At the PBE+D3 level, Na3As [Fm-3m] shows a conventional cell volume (16 atoms) of 349.0 Å³.
According to r²SCAN, Mg22 Sr1 Zn6 [Fm-3m, no. 225] has a volume of the unit cell of 2580 Å³ and a number of atoms in the cell of 116.